Simulation summary

Task: estimate the r²SCAN result for orthorhombic Hg₂BaSb₂ in Pnma.
Answer: total magnetic moment 0.00 μB per formula unit